{"formula": "Mg4MnPd5", "sg": "P4/mmm", "xc": "HSE", "remark": "not the ground state", "ΔHf [eV per atom]": -0.83}
{"formula": "Na4Ce2Br9", "sg": "P-3c1, No. 165", "xc": "r2SCAN+U", "ΔHf [eV per atom]": -1.96}
{"formula": "Sr7Sn23Sb2O32", "sg": "P1, No. 1", "xc": "HSE", "ΔHf [eV per atom]": -1.56}
{"formula": "C14H10N2O6V", "sg": "P-1", "xc": "r2SCAN+rVV10", "ΔHf [eV per atom]": -0.50}
{"formula": "ZrTi5N6", "sg": "C2/m", "xc": "r²SCAN", "ΔHf [eV per atom]": -1.91}
{"formula": "InAlSe2", "sg": "Cm, No. 8", "xc": "r2SCAN+rVV10", "ΔHf [eV per atom]": -0.77}
{"formula": "KLuCu2Sb2", "sg": "P-3m1, No. 164", "xc": "r2SCAN+rVV10", "ΔHf [eV per atom]": -0.60}
{"formula": "Rb2Ni2TeO6", "sg": "C2/m, No. 12", "xc": "r2SCAN+U", "ΔHf [eV per atom]": -1.48}